Calculated properties

According to AM05, an Ag dopant on a Zn site (Ag_Zn) in wolframite-type ZnMoO4 (site fraction 1/4) (remark: doubtful: the moment doesn't fit the electron count, so bands are partly filled on this k-mesh) has a net spin moment of the cell of 0.718 μB and a largest spin moment on one atom of 0.292 μB.

According to r²SCAN, Cu2HfTeSe2 (space group C2/m) has a shear modulus of 23.0 GPa, a Young's modulus of 58.8 GPa, a Poisson ratio of 0.28, a density of 7.07 g/cm³, a hydrostatic bulk modulus of 40.4 GPa and a universal anisotropy index of 0.69.

According to WC, the (010) surface plane of RhCo4Pt3 (space group #12) (6.6 Å thick) (remark: doubtful: it includes the strain energy of another functional's geometry) has a surface energy of 2.68 J/m².

According to r²SCAN, h-BN-type ZnO has an electron mass (in the ab plane) of 0.21 m_e and an electron mass (along c) of 0.25 m_e. As measured, ZnO (P63mc) has an electron mass of 0.28 m_e (single crystal, in the basal plane, bare mass, magnetic field parallel to c, cyclotron resonance). As measured, ZnO (wurtzite, P63mc) has an electron mass of 0.28 m_e (along c, 300 K).

At the HSE06+SOC level, holes in Ge5TeSe4 (space group C2/m) shows a highest power factor over relaxation time (with a coefficient of at least 100 microvolt per K, 300 K) of 4.4 ×10¹⁰ W/(m K² s) and a highest power factor over relaxation time (with a coefficient of at least 100 microvolt per K, 600 K) of 29 ×10¹⁰ W/(m K² s).

At the r²SCAN level, Ag6Ga2Al3 (space group #166) shows an elastic constant (C11) of 127 GPa, an elastic constant (C12) of 93.3 GPa, an elastic constant (C13) of 63.0 GPa, an elastic constant (C33) of 177 GPa, an elastic constant (C44) of 21.0 GPa and an elastic constant (C14) of 7.4 GPa.

At the r²SCAN level, Ni8Zn36Ga5 (space group #215) shows a states at the Fermi level per eV per atom of its element (Ni 3d) of 0.14, a states at the Fermi level per eV per atom of its element (Zn 3d) of 0.003, a states at the Fermi level per eV per atom of its element (Ga 4s) of 0.038 and a states at the Fermi level per eV per atom of its element (Ga 4p) of 0.14.

At the MACE-MPA-0 (machine-learned potential) level, ScNi2Pt2Au (space group Imm2) shows a formation energy of -0.55 eV per atom.